Computed values

Compound & Space group & Case & Theory & Remark & Result \\
\hline
Ba$_2$CuIrO$_6$ & I4/m, #87 & - & PBEsol+DMFT at 600 K & - & magnetic ions' share of the states at the poorer edge of the gap by DMFT, taken as 0 if there is no gap or a wide band sets it 0.00 % \\
RbK2PaF8 & I-4m2 & - & r2SCAN & - & mean Bader charge (Rb) 0.91 e; mean Bader charge (K) 0.91 e; mean Bader charge (Pa) 3.29 e; mean Bader charge (F) -0.75 e \\
amorphous Ge0.7Si0.3O2 on monolayer WSe2 & - & - & r2SCAN with hybrid band edges & a learned potential made the glass; this method failed its lab check & hole barrier 4.999 eV \\
V12CrSi3 & Pmmm & (122) surface & r2SCAN & - & work function 4.0 eV \\